compound & symmetry & method & remark & energy of mixing from ZnSe and ZnTe in the F-43m structure [meV/atom] \\
\hline
Zn2TeSe & P-4m2 & SCAN & doubtful: it includes the strain energy of another functional's geometry & 24.88 \\